Computed values

| Compound | Symmetry | Theory | Result |
|---|---|---|---|
| In2NP | #26 | MACE-MPA-0+D3(BJ) (machine-learned potential) | unit-cell volume (8 atoms) 158.9 Å³ |
| modified spinel zinc silicate | - | PET-OMAD-S (machine-learned potential) | volume of the conventional unit cell 554.5 Å³; number of atoms in the cell 56 |
| Bi2GeS2Te2 | #119 | PET-MAD-S 1.6 (machine-learned potential) | volume of the conventional unit cell 394.8 Å³; number of formula units Z 2 |
| Br2Cl2KNa2Tl | #10 | PBEsol+D3 | volume of the unit cell (Z = 1) 223.5 Å³ |
| Rh3Sn | #194 | r²SCAN | cell volume V (Z = 2) 120.9 Å³ |
| Ga3Ge2IrY3 | #189 | r²SCAN | volume of the unit cell (9 atoms) 176.4 Å³ |
| AlMgPt6 | #123 | GGA-PBEsol | conventional cell volume (Z = 1) 117.9 Å³; volume per atom 14.74 Å³ |
| ScAlIn2O6 | R3 | PET-OMAD-S (machine-learned potential) | cell volume (hexagonal axes, 30 atoms) 336.8 Å³ |